{"formula": "Ca2FeTaO6", "sg": "P21/c, no. 14", "case": "temperature: 600 K", "xc": "r2SCAN+U", "lattice thermal conductivity along the a axis [W/m·K]": 2.9, "κL along b [W/m·K]": 2.7, "c-axis phonon thermal conductivity kph [W/m·K]": 2.9}
{"formula": "SnSe3", "sg": "P21/m", "case": "at 300 K", "xc": "r2SCAN+rVV10", "lattice component of thermal conductivity (κl) [W/m·K]": 0.95, "phonon thermal conductivity of the isotopically pure crystal [W/m·K]": 0.95, "lattice thermal conductivity at a grain size of 100 nm [W/m·K]": 0.83, "phonon thermal diffusivity [mm²/s]": 0.64, "constant-volume volumetric heat capacity ρc_v [MJ/(m³ K)]": 1.47, "anharmonic phonon line width in % of frequency (heat-capacity-weighted average)": 4.2}
{"formula": "Ag2AsPS4", "sg": "P1", "case": "at 300 K", "xc": "r2SCAN+rVV10", "lattice thermal conductivity along the a axis [W/m·K]": 1.0, "κL along b [W/m·K]": 0.95, "c-axis phonon thermal conductivity kph [W/m·K]": 1.6}
{"formula": "Mn2SnS4", "sg": "Cmmm, no. 65", "case": "temperature: 300 K", "xc": "DFT (r2SCAN)", "lattice thermal conductivity along the a axis [W/m·K]": 2.1, "κL along b [W/m·K]": 2.2, "c-axis phonon thermal conductivity kph [W/m·K]": 3.8}
{"formula": "ytterbium oxychloride", "sg": "R-3m, no. 166", "case": "temperature: 300 K", "xc": "r2SCAN+rVV10", "lattice thermal conductivity along the a axis [W/m·K]": 19, "κL along b [W/m·K]": 19, "c-axis phonon thermal conductivity kph [W/m·K]": 1.6}
{"formula": "Mg2ScTaO6", "sg": "R3, no. 146", "case": "temperature: 300 K", "xc": "DFT (r2SCAN)", "lattice component of thermal conductivity (κl) [W/m·K]": 8.3, "phonon thermal conductivity of the isotopically pure crystal [W/m·K]": 8.4, "lattice thermal conductivity at a grain size of 100 nm [W/m·K]": 4.8, "phonon thermal diffusivity [mm²/s]": 3.0, "constant-volume volumetric heat capacity ρc_v [MJ/(m³ K)]": 2.82, "anharmonic phonon line width in % of frequency (heat-capacity-weighted average)": 1.5}
{"formula": "Y3InO6", "sg": "R-3", "case": "at 300 K", "xc": "DFT (r2SCAN)", "lattice component of thermal conductivity (κl) [W/m·K]": 12, "phonon thermal conductivity of the isotopically pure crystal [W/m·K]": 12, "lattice thermal conductivity at a grain size of 100 nm [W/m·K]": 6.4, "phonon thermal diffusivity [mm²/s]": 5.3, "constant-volume volumetric heat capacity ρc_v [MJ/(m³ K)]": 2.31, "anharmonic phonon line width in % of frequency (heat-capacity-weighted average)": 1.5}
{"formula": "Ba5CaTe6", "sg": "C2/m, no. 12", "case": "temperature: 600 K", "xc": "r2SCAN+rVV10", "lattice component of thermal conductivity (κl) [W/m·K]": 1.7, "phonon thermal conductivity of the isotopically pure crystal [W/m·K]": 1.7, "lattice thermal conductivity at a grain size of 100 nm [W/m·K]": 1.4, "phonon thermal diffusivity [mm²/s]": 1.7, "constant-volume volumetric heat capacity ρc_v [MJ/(m³ K)]": 1.00, "anharmonic phonon line width in % of frequency (heat-capacity-weighted average)": 3.8}